Simulation summary

1. orthorhombic AlLiNa₂Sb₂ in Ibam, orthorhombic: r²SCAN+rVV10 conventional cell volume 597.4 Å³, number of atoms in the cell 24